DFT results

At the PBE level, barium copper nickel oxide (Ba2CuNiO4) (I-42m) shows a conventional cell volume of 244.0 Å³, a number of atoms in the cell of 16 and a volume per atom of 15.25 Å³.
According to r²SCAN, potassium platinum boride (KPtB) (P-6m2) has a conventional cell volume (3 atoms) of 59.43 Å³.